According to DFT-PBEsol, InAl5NP3As2 (Pm, No. 6) has a volume of the conventional unit cell of 240.6 Å³ and a number of formula units Z of 1.